{"compound": "InSbO3", "space_group": "P41", "method": "r²SCAN+rVV10", "unit cell volume [Å³]": 309.6, "number of atoms in the cell": 20, "volume per atom [Å³]": 15.48}
{"compound": "CdZnSe2", "space_group": "P3m1", "method": "Stillinger-Weber (force field)", "unit-cell volume (4 atoms) [Å³]": 100.3}
{"compound": "Ni2RuGe", "space_group": "Fm-3m", "method": "MS2", "volume of the conventional unit cell (16 atoms) [Å³]": 191.3, "volume per atom [Å³]": 11.96}
{"compound": "LiMgCa", "space_group": "I4mm", "method": "SCAN", "volume of the conventional unit cell (Z = 2) [Å³]": 163.6, "volume per atom [Å³]": 27.27}
{"compound": "NaRhF6", "space_group": "R-3", "method": "SevenNet-0 (machine-learned potential)", "remark": "doubtful: it relaxed to a cell whose proportions differ from the given one's by over 8%", "conventional cell volume (hexagonal axes) [Å³]": 380.1, "number of formula units Z": 3}
{"compound": "AuMo3", "space_group": "Pm-3n", "method": "LAK", "cell volume V (Z = 2) [Å³]": 132.0, "volume per atom [Å³]": 16.50}
{"compound": "SnAl7", "space_group": "P4/mmm", "method": "PBE", "unit cell volume (8 atoms) [Å³]": 144.8}
{"compound": "AlCo2Ge2", "space_group": "P-3m1", "method": "r²SCAN", "conventional cell volume [Å³]": 65.99, "number of atoms in the cell": 5}
{"compound": "GaDy4S2", "space_group": "Cmcm", "method": "r²SCAN", "unit cell volume (28 atoms) [Å³]": 665.6, "volume per atom [Å³]": 23.77}
{"compound": "Al6IrLa", "space_group": "P4/mmm", "method": "r²SCAN", "unit cell volume (Z = 1) [Å³]": 154.9}
{"compound": "Al5GaN5P", "space_group": "P3m1", "method": "PET-OMAD-S (machine-learned potential)", "volume of the conventional unit cell (12 atoms) [Å³]": 141.2}
{"compound": "tetragonal KN3", "space_group": "I4/mcm", "method": "HSEsol", "cell volume V (16 atoms) [Å³]": 257.3}